With r2SCAN with HSE06 band edges, we obtain for V_Ag in silver indium sulfide in R-3m a (0/-1) CTL above the VBM of 0.02 eV and a (0/-1) CTL below the CBM of 0.89 eV.